Calculated properties

Calculations on Co2 Cu3 Ni3 (P4mm, tetragonal) with PBEsol yield a cell volume of 85.77 Å³, a number of formula units Z of 1 and a volume per atom of 10.72 Å³. Calculations on Zn2SiO4 phase II with SevenNet-0 (machine-learned potential) yield a cell volume (28 atoms) of 331.2 Å³ and a volume per atom of 11.83 Å³. Calculations on Pt4NiAl5 (Cmmm) with PET-OMat-S (machine-learned potential) yield a cell volume of 285.2 Å³ and a number of atoms in the cell of 20. Calculations on Cd1 Pb1 Se2 (P-4m2, tetragonal) with MS2 yield a cell volume of 135.3 Å³ and a number of formula units Z of 1. With r2SCAN+rVV10, we obtain for Au1 Pu1 Se3 Tl1 (Cmcm, orthorhombic) a cell volume of 630.2 Å³ and a number of formula units Z of 4. Calculations on Bi1 Ge1 Ta6 (P-1, triclinic) with r2SCAN yield a cell volume (Z = 6) of 937.4 Å³. With r2SCAN, we obtain for Cu1 In2 Mg2 (I4/mmm, tetragonal) a cell volume (Z = 2) of 205.3 Å³. Calculations on Ga2 Li1 Na1 Te4 (I-42m, tetragonal) with PET-MAD-S 1.6 (machine-learned potential) yield a cell volume of 512.5 Å³ and a number of atoms in the cell of 16. Calculations on MnTi4(PO4)6 (R-3) with r2SCAN+U yield a cell volume (hexagonal axes) of 1339 Å³, a number of formula units Z of 3 and a volume per atom of 12.75 Å³. With r2SCAN+rVV10, we obtain for Ti3CTe (Cmcm) a cell volume of 304.0 Å³, a number of atoms in the cell of 20 and a volume per atom of 15.20 Å³. Calculations on Heusler Rh2MnSn (Fm-3m, cubic) with r2SCAN yield a cell volume (Z = 4) of 244.5 Å³. Calculations on Co1 Fe2 Ni1 (P4/mmm, tetragonal) with EAM (force field) yield a cell volume of 45.81 Å³ and a number of formula units Z of 1.